DFT results

At the r2SCAN shifted to the HSE06 gap level, Ir3Si7 [Im-3m] shows a long-wavelength index of refraction of 4.31, an ε_∞ of 18.5, a refractive index at a wavelength of 589 nm of 4.62, an E_onset (direct absorption, α = 1/μm) of 1.00 eV, a calculated optical absorption onset relative to E_g of 0.22 eV and an E_onset (direct absorption, α = 10/μm) of 1.68 eV.

According to r2SCAN+rVV10 with HSE06 band edges, a V2O5(001)/Pr2O2S(0001) heterostructure (remark: 4f levels left out) has a valence band lineup (V2O5 measured from Pr2O2S) of -2.13 eV and a conduction band lineup (V2O5 measured from Pr2O2S) of -3.18 eV.

At the r2SCAN meta-GGA level, Ta3NbIn2C2 [P3m1] shows a DOS(E_F) (with SOC) of 0.43 per eV per atom.

According to r2SCAN meta-GGA, Mg4NiIrIn2 [P-6m2] has a nickel electric field gradient (V_zz) of -0.48 ×10²¹ V/m², an electric field gradient asymmetry η at the nickel nucleus of 0.00, an unsigned quadrupole coupling constant (QCC) of Ni of 1.87 MHz and a highest NQR transition frequency for Ni of 0.936 MHz.

According to r2SCAN meta-GGA, Ho3CuSiS7 [P63] has a Pugh ratio (K/G) of 1.96, a v_l of 4.72 km s⁻¹, a transverse sound velocity of 2.60 km s⁻¹, a mean sound speed of 2.90 km s⁻¹, a θ_D of 319 K and a minimum lattice thermal conductivity of 0.76 W/(m·K).

According to r2SCAN+rVV10, Ge(100) covered by epitaxial BaTiO3, with 4 added O atoms (remark: not checked against measurements) has an out-of-plane high-frequency dielectric constant of the film of 5.72.

According to r2SCAN meta-GGA, La3GaOS5 [Pnma] has an average QTAIM atomic volume of La of 20.2 Å3, an average QTAIM atomic volume of Ga of 12.2 Å3, an average QTAIM atomic volume of O of 13.2 Å3 and an average QTAIM atomic volume of S of 26.8 Å3.

According to GGA-PBEsol, ZrRh2Li [P4/mmm] (+1.2% shear strain between [110] and [001]) has a minimum optical phonon frequency ω_min at the Γ point (imaginary modes negative) of 121.8 cm^-1.

According to r2SCAN meta-GGA, Mn2Ga5 [P4/mbm] has an ε_1 at 633 nm of -5.6 and an imaginary part of the dielectric constant at a wavelength of 633 nm of 26.

At the r2SCAN meta-GGA level, a neutral Mg-on-In antisite (site 4 of 5) in MgIn12Sn3 [P4/mmm] (32-atom cell, from the pure elements) shows an energy of formation of -0.27 eV.

At the HSE12s level, the (100) surface of NbFe4B2 [Cmmm] (8.4 Å film) (remark: doubtful) shows a WF of 4.37 eV.

According to HSE06 hybrid DFT, the (10-10) surface of Dy3CoAlS7 [P6_3] (half a plane of Co termination above S, S, S, Dy, Dy, S, AlS, Dy, S, S, S, S, Dy, AlS, S, Dy, Dy, S, S, S and 2 Co, from the bulk band edges) (remark: 4f levels left out) has a surface ionisation energy of 6.42 eV.

At the r2SCAN meta-GGA level, RuTa3S6 [P6_322] shows a bulk modulus of 121 GPa.

At the HSE06 hybrid DFT level, Dy2GeBr2 [P-3m1] (remark: 4f levels left out) shows a calculated band gap of 0.41 eV.

At the r2SCAN+rVV10 level, C14H12Cl2N2O [P-1] shows a number of electrons in occupied 2p states per N atom of 3.2, a band center ε_2p − E_VBM of occupied N states of -4.47 eV, a number of electrons in occupied 3p states per Cl atom of 5.1 and a band center ε_3p − E_VBM of occupied Cl states of -3.78 eV.

According to r2SCAN meta-GGA, Y6RhO12 [R-3] has a formation energy of -3.19 eV/atom.

At the r2SCAN with HSE06 band edges level, a Ca-on-Zr antisite (Ca_Zr) in Ca3HfZr2N6 [C2/m] (remark: further charges may be stable) shows an acceptor level (0/-1) above E_v of 0.00 eV, an acceptor level (0/-1) below E_c of 1.41 eV, a double acceptor level (-1/-2) above E_v of 0.01 eV and a double acceptor level (-1/-2) below E_c of 1.41 eV.

At the SCAN+rVV10 level, CaCu6As2 [P4/mmm] (+3.38% shear strain between [110] and [001]) shows a density of states N(E) averaged over approximately E_F ± 0.2 eV of 0.304 states/eV per atom.

According to r2SCAN meta-GGA, the (10-1) surface of Zr3C2O [C2/m] (Zr3C2O termination above Zr3C2O) has a shift of the outer C atoms toward the vacuum, relative to the slab midplane of 0.01 Å and a shift of the outer O atoms toward the vacuum, relative to the slab midplane of -0.03 Å.

According to r2SCAN+rVV10, CsGdZnSe3 [Cmcm] has an rms displacement of Zn along the a axis at 298 K of 0.116 Å, a u_rms(Zn) along b at 298 K of 0.133 Å, an rms displacement of Zn along c at 298 K of 0.102 Å, an rms displacement of Se along the a axis at 298 K of 0.100 Å, a u_rms(Se) along b at 298 K of 0.112 Å and an rms displacement of Se along c at 298 K of 0.103 Å.

At the r2SCAN meta-GGA level, FrKF4 [C2/c] shows an average QTAIM atomic volume of Fr of 39.9 Å3, an average QTAIM atomic volume of K of 19.0 Å3 and an average QTAIM atomic volume of F of 17.1 Å3.

According to r2SCAN meta-GGA, Rb2AgAuSe2 [P-6m2] has a mean atomic volume of 29.6 Å³/atom.

According to r2SCAN meta-GGA, Ba2Rh2Zn [Immm] has a density of states N(E) averaged over approximately E_F ± 0.2 eV of 0.370 states/eV per atom, a direction-averaged ω_p of 3.509 eV and a ρ × λ (directional average) of 23.27 10⁻¹⁶ Ω m².

According to PET-OMat-S (machine-learned potential), Co substituting for Mn (Co_Mn) in RbMnI3 [P6_3/mmc] (1 in 6) has a ΔE_sub of 1.29 eV.

At the PET-OMAD-S (machine-learned potential) level, GeSi7 [P-4m2] (-4.5% uniaxial strain along [001], other dimensions held) shows a strain energy E_s of 17.15 meV per atom and an applied uniaxial stress (σ > 0 for tension) of -6.026 GPa.

According to r2SCAN+rVV10 shifted to the HSE06 gap, C10H13ClO2 [P21] has a long-wavelength index of refraction of 1.72, an ε_∞ of 2.96, a refractive index at a wavelength of 589 nm of 1.76, a Δn(λ → ∞) of 0.174, an optical anisotropy Δn (589 nm) of 0.195 and an Abbe number of 26.

At the r2SCAN meta-GGA level, Ag2CrO2(PO4) [C2/m] shows a magnetic moment per atom of 0.00 μB/atom.

According to GGA-PBEsol, lithium stannate [Cmmm] (+1.2% uniaxial strain along [100]) has a minimum optical phonon frequency ω_min at the Γ point (imaginary modes negative) of 235.2 cm^-1.

At the r2SCAN meta-GGA level, Hf2Ta4Ge3C3 [C2/c] shows an average Bader charge of Hf of 1.73 e, an average Bader charge of Ta of 1.45 e, an average Bader charge of Ge of -1.03 e and an average Bader charge of C of -2.06 e.

According to r2SCAN meta-GGA, CaLa12Ni6 [Im-3] has a formation energy of -0.18 eV/atom.

According to HSE06+D3, Pb2Bi2Se5 [P-3m1] has a magnetic moment per atom of 0.00 μB/atom.

At the r2SCAN meta-GGA level, the 121Sb Mössbauer spectrum of Sb2O(SO4)2 [P4_12_12] shows a Sb isomer shift relative to InSb of -7.36 mm/s, a nuclear quadrupole coupling constant of antimony of 21.33 mm/s, an antimony electric field gradient (V_zz) of -48.7 ×10²¹ V/m² and an electric field gradient asymmetry η at the antimony nucleus of 0.09.